DFT results

In₅AuS₄Se₄ in P4̄2m, No. 111
functional: r²SCAN
volume of the conventional unit cell (14 atoms): 381.8 Å³

AgGaS2 in I4/mcm
functional: GGA-PBEsol
unit cell volume: 308.2 Å³
number of atoms in the cell: 16

Sr₃SbBr₃ in Pm3̄m, No. 221
functional: WC
unit cell volume (7 atoms): 256.4 Å³

GaZn₈Si₇Sb₁₆ in I4̄, No. 82
functional: HSEsol
unit cell volume (64 atoms): 1720 Å³
volume per atom: 26.87 Å³

CaMgCl₄ (calcium magnesium chloride) in P4/mmm, No. 123
functional: PET-MAD-S 1.6 (machine-learned potential)
cell volume: 138.5 Å³
number of atoms in the cell: 6
volume per atom: 23.08 Å³

FeY₂SbO₇ in Imma, No. 74
functional: r2SCAN+U
unit cell volume (44 atoms): 536.4 Å³
volume per atom: 12.19 Å³

As2S2Te in R3m
functional: rev-vdW-DF2
volume of the unit cell (hexagonal axes, 15 atoms): 341.0 Å³

Al₃Ga₂As₂Sb₃ in Cm, No. 8
functional: PET-OMAD-S (machine-learned potential)
volume of the unit cell: 526.9 Å³
number of formula units Z: 2

Co₂FeSi (cobalt iron silicide) in Fm3̄m, No. 225
functional: MACE-MPA-0 (machine-learned potential)
conventional cell volume: 177.1 Å³
number of atoms in the cell: 16

orthorhombic NbBiO₄
functional: r²SCAN
unit-cell volume (Z = 4): 336.0 Å³

Cs4Ge2Cl4IBr3 in Amm2
functional: GGA-PBEsol
cell volume: 993.4 Å³
number of atoms in the cell: 28

Mo₂S₃Se in R3m, No. 160
functional: GFN1-xTB (tight binding)
remark: doubtful: it relaxed to a cell whose proportions differ from the given one's by over 8%
unit cell volume (hexagonal axes): 330.1 Å³
number of atoms in the cell: 18
volume per atom: 18.34 Å³

intermetallic YAg in Pm3̄m, No. 221
functional: HSE06
unit-cell volume (2 atoms): 48.44 Å³

BaYCuTe₃ (barium yttrium copper telluride) in Cmcm, No. 63
functional: r2SCAN+rVV10
cell volume V (Z = 4): 743.3 Å³

Pt₂Si (platinum silicide) in I4/mmm, No. 139
functional: r²SCAN
unit cell volume: 93.00 Å³
number of formula units Z: 2

WIrGe in F-43m
functional: HISS+SOC
cell volume: 203.3 Å³
number of atoms in the cell: 12

Pd3Cu in Pm-3m
functional: EAM (force field)
volume of the conventional unit cell: 56.44 Å³
number of formula units Z: 1

HgZn₂Se₃ (mercury zinc selenide) in Imm2, No. 44
functional: r²SCAN
cell volume (12 atoms): 297.0 Å³
volume per atom: 24.75 Å³

EuKSiS₄ in P2₁, No. 4
functional: PBE+D3
cell volume V (Z = 2): 342.2 Å³

Zn₂Ge₂Sb₃P in C2, No. 5
functional: MACE-MPA-0 (machine-learned potential)
unit-cell volume (16 atoms): 427.9 Å³

intermetallic IrAl₃ in P6₃/mmc, No. 194
functional: r²SCAN
unit cell volume: 122.3 Å³
number of formula units Z: 2
volume per atom: 15.29 Å³

AuGaBi in Cmce
functional: GGA-PBE
conventional cell volume: 582.2 Å³
number of atoms in the cell: 24

La₂InSi₂ (lanthanum indium silicide) in Pbam, No. 55
functional: r2SCAN+rVV10
volume of the conventional unit cell (Z = 4): 505.8 Å³
volume per atom: 25.29 Å³

La₃LuS₆ (lanthanum lutetium sulfide) in P3m1, No. 156
functional: HSE06
unit cell volume (Z = 1): 255.6 Å³

Ga₃PBi₂ in P4/mmm, No. 123
functional: GGA-PBEsol
unit cell volume: 129.9 Å³
number of formula units Z: 1

intermetallic Nb₆Cu₄Ga₃ in P2₁2₁2₁, No. 19
functional: r²SCAN
unit cell volume: 780.0 Å³
number of atoms in the cell: 52
volume per atom: 15.00 Å³

In₂Mo₂O₇(SeO₃)₂·H₂O in C2/c, No. 15
functional: r²SCAN
conventional cell volume: 1165 Å³
number of atoms in the cell: 88

Sr2TiSnO6 in I4/m
functional: GGA-PBEsol
cell volume V: 249.6 Å³
number of formula units Z: 2

Ca₃InSb₃ (calcium indium antimonide) in Pnma, No. 62
functional: r2SCAN+rVV10
unit cell volume (28 atoms): 854.6 Å³
volume per atom: 30.52 Å³

La3Se4 in I-43d
functional: vdW-DF-cx
unit-cell volume: 724.4 Å³
number of formula units Z: 4
volume per atom: 25.87 Å³

Pd2MnSn in Fm-3m
functional: r2SCAN0
cell volume (16 atoms): 262.2 Å³

Ti₂Rh₆B (titanium rhodium boride) in Fm3̄m, No. 225
functional: r²SCAN
unit cell volume: 481.0 Å³
number of atoms in the cell: 36